First-principles data

## rhombohedral vanadium tungsten silicide V₃W₃Si₂ (R32)
r2SCAN results
unscreened Drude plasma frequency ħω_p: 3.33 eV
lowest plasmon frequency: 22.16 eV
absorptance averaged over the solar spectrum in the opaque limit: 40 %
daylight transmittance of a 10 nm film: 13 %
width of the photon-energy range with hyperbolic dispersion: 0.00 eV
average interband ε₂ between 800 and 2500 nm: 46

## Ir3Zn (I4/mmm)
r2SCAN results
unscreened Drude plasma frequency ħω_p: 5.13 eV
unscreened plasma energy (minimum over polarisation directions): 4.06 eV
LSPR quality factor −ε′/ε″ (λ = 633 nm): 0.13
absorptance averaged over the solar spectrum in the opaque limit: 33 %
daylight transmittance of a 10 nm film: 11 %
width of the photon-energy range with hyperbolic dispersion: 0.00 eV

## cubic Ba₂MgSbO₆ (Fm3̄m)
r2SCAN results
unscreened Drude plasma frequency ħω_p: 1.65 eV
lowest plasmon frequency: 1.08 eV
width of the transparency window above the plasmon: 0.00 eV
absorptance averaged over the solar spectrum in the opaque limit: 84 %
daylight transmittance of a 10 nm film: 98 %
average interband ε₂ between 800 and 2500 nm: 2.6

## La4GeTeSe2 (P2/m)
r2SCAN+rVV10 results
unscreened Drude plasma frequency ħω_p: 3.51 eV
unscreened plasma energy (minimum over polarisation directions): 3.17 eV
lowest plasmon frequency: 10.97 eV
absorptance averaged over the solar spectrum in the opaque limit: 63 %
daylight transmittance of a 10 nm film: 56 %
width of the photon-energy range with hyperbolic dispersion: 0.00 eV

## Au4Ga3Sn3 (P3m1)
r2SCAN results
unscreened Drude plasma frequency ħω_p: 5.76 eV
unscreened plasma energy (minimum over polarisation directions): 4.93 eV
lowest plasmon frequency: 13.26 eV
LSPR quality factor −ε′/ε″ (λ = 633 nm): 0.77
absorptance averaged over the solar spectrum in the opaque limit: 24 %
daylight transmittance of a 10 nm film: 14 %

## TiNiSi-type ScRuSi
r2SCAN results
unscreened Drude plasma frequency ħω_p: 3.21 eV
unscreened plasma energy (minimum over polarisation directions): 2.26 eV
lowest plasmon frequency: 19.22 eV
absorptance averaged over the solar spectrum in the opaque limit: 48 %
daylight transmittance of a 10 nm film: 23 %
width of the photon-energy range with hyperbolic dispersion: 0.00 eV

## monoclinic palladium copper antimonide Pd₆Cu₂Sb (C2/m)
r2SCAN results
unscreened Drude plasma frequency ħω_p: 4.49 eV
unscreened plasma energy (minimum over polarisation directions): 4.38 eV
LSPR quality factor −ε′/ε″ (λ = 633 nm): 0.63
absorptance averaged over the solar spectrum in the opaque limit: 33 %
daylight transmittance of a 10 nm film: 30 %
width of the photon-energy range with hyperbolic dispersion: 0.00 eV

## rhombohedral YSc₂HfRh₄ intermetallic (R3̄m)
r2SCAN results
unscreened Drude plasma frequency ħω_p: 4.80 eV
unscreened plasma energy (minimum over polarisation directions): 4.66 eV
lowest plasmon frequency: 11.61 eV
LSPR quality factor −ε′/ε″ (λ = 633 nm): 0.23
absorptance averaged over the solar spectrum in the opaque limit: 44 %
daylight transmittance of a 10 nm film: 43 %

## TiHg2Cd (P4/mmm)
r2SCAN results
unscreened Drude plasma frequency ħω_p: 5.49 eV
unscreened plasma energy (minimum over polarisation directions): 5.26 eV
lowest plasmon frequency: 11.29 eV
absorptance averaged over the solar spectrum in the opaque limit: 42 %
daylight transmittance of a 10 nm film: 27 %
width of the photon-energy range with hyperbolic dispersion: 0.00 eV

## hexagonal VMoCo₆ intermetallic (P6̄m2)
r2SCAN results
unscreened Drude plasma frequency ħω_p: 2.91 eV
unscreened plasma energy (minimum over polarisation directions): 2.69 eV
lowest plasmon frequency: 12.03 eV
absorptance averaged over the solar spectrum in the opaque limit: 32 %
daylight transmittance of a 10 nm film: 6 %
width of the photon-energy range with hyperbolic dispersion: 0.00 eV

## cubic yttrium magnesium telluride Y₆Mg₂₃Te (Fm3̄m)
r2SCAN results
unscreened Drude plasma frequency ħω_p: 2.33 eV
lowest plasmon frequency: 11.61 eV
LSPR quality factor −ε′/ε″ (λ = 633 nm): 0.44
absorptance averaged over the solar spectrum in the opaque limit: 32 %
daylight transmittance of a 10 nm film: 22 %
average interband ε₂ between 800 and 2500 nm: 53

## rhombohedral scandium sulfide Sc₃S₂ (R3̄m)
r2SCAN results
unscreened Drude plasma frequency ħω_p: 2.66 eV
unscreened plasma energy (minimum over polarisation directions): 2.58 eV
lowest plasmon frequency: 12.42 eV
LSPR quality factor −ε′/ε″ (λ = 633 nm): 0.61
absorptance averaged over the solar spectrum in the opaque limit: 45 %
daylight transmittance of a 10 nm film: 49 %

## tetragonal V₂Fe₂Au intermetallic (P4/mbm)
r2SCAN results
unscreened Drude plasma frequency ħω_p: 3.26 eV
unscreened plasma energy (minimum over polarisation directions): 2.63 eV
lowest plasmon frequency: 11.74 eV
absorptance averaged over the solar spectrum in the opaque limit: 39 %
daylight transmittance of a 10 nm film: 17 %
width of the photon-energy range with hyperbolic dispersion: 0.00 eV

## hexagonal Y₂Ni₃Ga intermetallic (P6₃/mmc)
r2SCAN results
unscreened Drude plasma frequency ħω_p: 3.42 eV
unscreened plasma energy (minimum over polarisation directions): 2.65 eV
lowest plasmon frequency: 14.20 eV
LSPR quality factor −ε′/ε″ (λ = 633 nm): 0.07
absorptance averaged over the solar spectrum in the opaque limit: 39 %
daylight transmittance of a 10 nm film: 21 %

## hexagonal strontium nickel silicide SrNi₂Si (P6₃/mmc)
r2SCAN results
unscreened Drude plasma frequency ħω_p: 5.46 eV
unscreened plasma energy (minimum over polarisation directions): 1.57 eV
lowest plasmon frequency: 4.09 eV
width of the transparency window above the plasmon: 0.00 eV
LSPR quality factor −ε′/ε″ (λ = 633 nm): 0.04
absorptance averaged over the solar spectrum in the opaque limit: 42 %

## PdInSn (F-43m)
r2SCAN results
unscreened Drude plasma frequency ħω_p: 7.10 eV
lowest plasmon frequency: 13.17 eV
absorptance averaged over the solar spectrum in the opaque limit: 31 %
daylight transmittance of a 10 nm film: 14 %
average interband ε₂ between 800 and 2500 nm: 18

## Sr2InBi4 (I4/mmm)
r2SCAN+rVV10 results
unscreened Drude plasma frequency ħω_p: 5.77 eV
unscreened plasma energy (minimum over polarisation directions): 2.54 eV
lowest plasmon frequency: 11.21 eV
LSPR quality factor −ε′/ε″ (λ = 633 nm): 1.0
absorptance averaged over the solar spectrum in the opaque limit: 27 %
daylight transmittance of a 10 nm film: 35 %

## orthorhombic potassium gallium arsenide K₃Ga₂As₂ (Immm)
r2SCAN+rVV10 results
unscreened Drude plasma frequency ħω_p: 1.63 eV
unscreened plasma energy (minimum over polarisation directions): 0.29 eV
lowest plasmon frequency: 0.70 eV
onset of interband transitions: 1.88 eV
width of the transparency window above the plasmon: 1.18 eV
absorptance averaged over the solar spectrum in the opaque limit: 73 %

## orthorhombic Sr₃Ag₄In₄ intermetallic (Immm)
r2SCAN results
unscreened Drude plasma frequency ħω_p: 3.98 eV
unscreened plasma energy (minimum over polarisation directions): 3.48 eV
lowest plasmon frequency: 10.03 eV
LSPR quality factor −ε′/ε″ (λ = 633 nm): 0.25
absorptance averaged over the solar spectrum in the opaque limit: 36 %
daylight transmittance of a 10 nm film: 27 %

## orthorhombic barium strontium aluminum germanide Ba₂SrAl₂Ge₂ (Immm)
r2SCAN results
unscreened Drude plasma frequency ħω_p: 2.10 eV
unscreened plasma energy (minimum over polarisation directions): 0.65 eV
lowest plasmon frequency: 10.64 eV
absorptance averaged over the solar spectrum in the opaque limit: 58 %
daylight transmittance of a 10 nm film: 30 %
width of the photon-energy range with hyperbolic dispersion: 0.25 eV

## tetragonal Ba₂AuZn₃In₄ intermetallic (P4̄m2)
r2SCAN results
unscreened Drude plasma frequency ħω_p: 4.79 eV
unscreened plasma energy (minimum over polarisation directions): 3.85 eV
lowest plasmon frequency: 10.18 eV
LSPR quality factor −ε′/ε″ (λ = 633 nm): 0.46
absorptance averaged over the solar spectrum in the opaque limit: 37 %
daylight transmittance of a 10 nm film: 29 %

## tetragonal Ba₂Au₄In₂Al intermetallic (I4/mmm)
r2SCAN results
unscreened Drude plasma frequency ħω_p: 5.20 eV
unscreened plasma energy (minimum over polarisation directions): 5.14 eV
lowest plasmon frequency: 10.33 eV
LSPR quality factor −ε′/ε″ (λ = 633 nm): 0.82
absorptance averaged over the solar spectrum in the opaque limit: 34 %
daylight transmittance of a 10 nm film: 39 %

## orthorhombic LaPdAl₄ intermetallic (Pmma)
r2SCAN results
unscreened Drude plasma frequency ħω_p: 3.01 eV
unscreened plasma energy (minimum over polarisation directions): 2.59 eV
lowest plasmon frequency: 14.28 eV
absorptance averaged over the solar spectrum in the opaque limit: 40 %
daylight transmittance of a 10 nm film: 15 %
width of the photon-energy range with hyperbolic dispersion: 0.00 eV

## rhombohedral lanthanum rhodium arsenide La₂Rh₃As (R3̄m)
r2SCAN results
unscreened Drude plasma frequency ħω_p: 4.23 eV
unscreened plasma energy (minimum over polarisation directions): 3.52 eV
lowest plasmon frequency: 12.18 eV
LSPR quality factor −ε′/ε″ (λ = 633 nm): 0.11
absorptance averaged over the solar spectrum in the opaque limit: 42 %
daylight transmittance of a 10 nm film: 25 %

## cubic TiRhCuIn intermetallic (F4̄3m)
r2SCAN results
unscreened Drude plasma frequency ħω_p: 3.70 eV
lowest plasmon frequency: 13.51 eV
absorptance averaged over the solar spectrum in the opaque limit: 47 %
daylight transmittance of a 10 nm film: 24 %
average interband ε₂ between 800 and 2500 nm: 21

## La8GeTe4S3 (R-3m)
r2SCAN+rVV10 results
unscreened Drude plasma frequency ħω_p: 2.71 eV
unscreened plasma energy (minimum over polarisation directions): 1.97 eV
lowest plasmon frequency: 11.16 eV
absorptance averaged over the solar spectrum in the opaque limit: 59 %
daylight transmittance of a 10 nm film: 63 %
width of the photon-energy range with hyperbolic dispersion: 0.19 eV

## tetragonal Sc₄Mg₃Co intermetallic (P4/mmm)
r2SCAN results
unscreened Drude plasma frequency ħω_p: 3.56 eV
unscreened plasma energy (minimum over polarisation directions): 2.06 eV
lowest plasmon frequency: 12.49 eV
LSPR quality factor −ε′/ε″ (λ = 633 nm): 0.25
absorptance averaged over the solar spectrum in the opaque limit: 42 %
daylight transmittance of a 10 nm film: 32 %

## BaSr2Al5 (P63/mmc)
r2SCAN results
unscreened Drude plasma frequency ħω_p: 2.92 eV
unscreened plasma energy (minimum over polarisation directions): 2.53 eV
lowest plasmon frequency: 11.13 eV
LSPR quality factor −ε′/ε″ (λ = 633 nm): 0.10
absorptance averaged over the solar spectrum in the opaque limit: 44 %
daylight transmittance of a 10 nm film: 25 %

## Sr2Pd3Ge2 (C2/m)
r2SCAN results
unscreened Drude plasma frequency ħω_p: 3.18 eV
unscreened plasma energy (minimum over polarisation directions): 0.86 eV
lowest plasmon frequency: 12.08 eV
LSPR quality factor −ε′/ε″ (λ = 633 nm): 0.09
absorptance averaged over the solar spectrum in the opaque limit: 47 %
daylight transmittance of a 10 nm film: 36 %

## cubic GdZn intermetallic (Pm3̄m)
r2SCAN results
unscreened Drude plasma frequency ħω_p: 4.40 eV
lowest plasmon frequency: 12.87 eV
absorptance averaged over the solar spectrum in the opaque limit: 44 %
daylight transmittance of a 10 nm film: 24 %
average interband ε₂ between 800 and 2500 nm: 25

## tetragonal ytterbium gold silicide YbAu₂Si₂ (I4/mmm)
r2SCAN results
unscreened Drude plasma frequency ħω_p: 4.73 eV
unscreened plasma energy (minimum over polarisation directions): 4.61 eV
lowest plasmon frequency: 15.31 eV
absorptance averaged over the solar spectrum in the opaque limit: 44 %
daylight transmittance of a 10 nm film: 31 %
width of the photon-energy range with hyperbolic dispersion: 0.00 eV

## tetragonal calcium silver zinc germanide Ca₂AgZn₄Ge₃ (P4̄m2)
r2SCAN results
unscreened Drude plasma frequency ħω_p: 4.42 eV
unscreened plasma energy (minimum over polarisation directions): 2.74 eV
lowest plasmon frequency: 13.55 eV
absorptance averaged over the solar spectrum in the opaque limit: 46 %
daylight transmittance of a 10 nm film: 24 %
width of the photon-energy range with hyperbolic dispersion: 0.20 eV